First-principles data

| formula | space group | theory | m_e* (DOS) [m₀] | N_C (300 K) [cm^-3] | splitting between the lowest CB and the next like-spin CB [eV] | effective mass of a hole (m*_h) [m₀] | hole density-of-states effective mass [m₀] | N_v at 300 K [cm^-3] |
|---|---|---|---|---|---|---|---|---|
| CaFeInO4 | Cmcm, No. 63 | r2SCAN+U | 0.48 | 8.4e+18 | 0.53 | 2.0 | 3.0 | 1.3e+20 |